First-principles data

With r2SCAN+rVV10, we obtain for GaVO4 (Cmcm, #63) a unit cell volume of 271.2 Å³ and a number of atoms in the cell of 24. Calculations on Ti2TaGe6 (C222, #21) with r2SCAN+SOC yield a unit cell volume (18 atoms) of 284.7 Å³. With r2SCAN+rVV10, we obtain for Pr3PtI3 (I4_132, #214) a unit cell volume of 1955 Å³ and a number of formula units Z of 8. Calculations on FeNi12In3 (P4/mmm) with DFT (r2SCAN) yield a unit cell volume of 195.2 Å³ and a number of formula units Z of 1.